According to HSE, CdK2GeS4 [#5] has a lowest ω_opt(Γ) (< 0 if imaginary) of 58.82 cm-1.
According to r²SCAN, Zr2CN [#123] has a ħω_ph at 50% of cumulative ρ(77 K) of 21 meV.